Simulation summary

AgCuVO4 (I-4) by DFT-r2SCAN -> vib. free energy (50 K) 61 meV atom⁻¹, vib. free energy (100 K) 58 meV atom⁻¹, vib. free energy (200 K) 44 meV atom⁻¹, vib. free energy (298 K) 21 meV atom⁻¹, vib. free energy (600 K) -83 meV atom⁻¹, vib. free energy (1000 K) -278 meV atom⁻¹
NbS2Cl2 (C2/m) by r2SCAN+rVV10 -> vib. free energy (50 K) 45 meV atom⁻¹, vib. free energy (100 K) 43 meV atom⁻¹, vib. free energy (200 K) 29 meV atom⁻¹, vib. free energy (298 K) 6 meV atom⁻¹, vib. free energy (600 K) -104 meV atom⁻¹, vib. free energy (1000 K) -309 meV atom⁻¹
CrNa3Cl6 (P-31c) by r2SCAN+U -> vib. free energy (50 K) 31 meV atom⁻¹, vib. free energy (100 K) 27 meV atom⁻¹, vib. free energy (200 K) 7 meV atom⁻¹, vib. free energy (298 K) -23 meV atom⁻¹, vib. free energy (600 K) -159 meV atom⁻¹, vib. free energy (1000 K) -399 meV atom⁻¹
NiGeTeO6 (P-31c) by r2SCAN+U -> vib. free energy (50 K) 78 meV atom⁻¹, vib. free energy (100 K) 77 meV atom⁻¹, vib. free energy (200 K) 71 meV atom⁻¹, vib. free energy (298 K) 58 meV atom⁻¹, vib. free energy (600 K) -15 meV atom⁻¹, vib. free energy (1000 K) -166 meV atom⁻¹
Ni2CaTeO6 (R3) by r2SCAN+U -> vib. free energy (50 K) 68 meV atom⁻¹, vib. free energy (100 K) 67 meV atom⁻¹, vib. free energy (200 K) 59 meV atom⁻¹, vib. free energy (298 K) 45 meV atom⁻¹, vib. free energy (600 K) -37 meV atom⁻¹, vib. free energy (1000 K) -200 meV atom⁻¹
CsAs4F13 (I-4) by DFT-r2SCAN -> vib. free energy (50 K) 46 meV atom⁻¹, vib. free energy (100 K) 41 meV atom⁻¹, vib. free energy (200 K) 22 meV atom⁻¹, vib. free energy (298 K) -7 meV atom⁻¹, vib. free energy (600 K) -135 meV atom⁻¹, vib. free energy (1000 K) -361 meV atom⁻¹
sulvanite Cu3NbTe4 (P-43m) by r2SCAN+rVV10 -> vib. free energy (50 K) 25 meV atom⁻¹, vib. free energy (100 K) 19 meV atom⁻¹, vib. free energy (200 K) -4 meV atom⁻¹, vib. free energy (298 K) -40 meV atom⁻¹, vib. free energy (600 K) -191 meV atom⁻¹, vib. free energy (1000 K) -451 meV atom⁻¹
Ta6Cs8O19 (I4/m) by DFT-r2SCAN -> vib. free energy (50 K) 54 meV atom⁻¹, vib. free energy (100 K) 50 meV atom⁻¹, vib. free energy (200 K) 32 meV atom⁻¹, vib. free energy (298 K) 6 meV atom⁻¹, vib. free energy (600 K) -111 meV atom⁻¹, vib. free energy (1000 K) -323 meV atom⁻¹
SmB3O6 (C2/c) by DFT-r2SCAN -> vib. free energy (50 K) 113 meV atom⁻¹, vib. free energy (100 K) 112 meV atom⁻¹, vib. free energy (200 K) 106 meV atom⁻¹, vib. free energy (298 K) 94 meV atom⁻¹, vib. free energy (600 K) 32 meV atom⁻¹, vib. free energy (1000 K) -98 meV atom⁻¹
NiBa4O6 (R-3c) by r2SCAN+U -> vib. free energy (50 K) 46 meV atom⁻¹, vib. free energy (100 K) 43 meV atom⁻¹, vib. free energy (200 K) 29 meV atom⁻¹, vib. free energy (298 K) 5 meV atom⁻¹, vib. free energy (600 K) -107 meV atom⁻¹, vib. free energy (1000 K) -314 meV atom⁻¹
Ba3Te2S (P-3m1) by r2SCAN+rVV10 -> vib. free energy (50 K) 17 meV atom⁻¹, vib. free energy (100 K) 9 meV atom⁻¹, vib. free energy (200 K) -22 meV atom⁻¹, vib. free energy (298 K) -64 meV atom⁻¹, vib. free energy (600 K) -239 meV atom⁻¹, vib. free energy (1000 K) -530 meV atom⁻¹
MoSc2O6 (P42/mnm) by DFT-r2SCAN -> vib. free energy (50 K) 69 meV atom⁻¹, vib. free energy (100 K) 68 meV atom⁻¹, vib. free energy (200 K) 60 meV atom⁻¹, vib. free energy (298 K) 46 meV atom⁻¹, vib. free energy (600 K) -35 meV atom⁻¹, vib. free energy (1000 K) -197 meV atom⁻¹